First-principles data

[AK13] half-Heusler IrNbGe: electron effective mass = 0.25 m₀
[r²SCAN] Co4ErB4 [P42/nmc]: per-atom electron population of the occupied Er(5d) states = 2.2, mean energy of the filled erbium 5d states measured from the Fermi level = -3.90 eV, per-atom electron population of the occupied Co(3d) states = 7.8, mean energy of the filled cobalt 3d states measured from the Fermi level = -2.47 eV, per-atom electron population of the occupied B(2p) states = 2.6, mean energy of the filled boron 2p states measured from the Fermi level = -4.63 eV
[r²SCAN] gallium orthophosphate (GaPO4) [Cmcm]: density ρ = 4.14 g/cc, energy relative to the most stable decomposition products = 84 meV/atom, E_coh = 5.16 eV atom⁻¹ [measured: GaPO4 (trigonal, P3121): density 3.567 g/cm³]
[r²SCAN] HgP2 [Pna21]: maximum longitudinal piezoelectric modulus e = 0.10 C/m², maximum d33 over all directions = 1.3 pC/N, max. shear d coefficient = 2.7 pC/N, absolute value of the hydrostatic piezoelectric charge coefficient = 3.1 pC/N, maximum longitudinal piezoelectric voltage coefficient = 10.5 mV m/N, (k_t²)_max = 0.1 %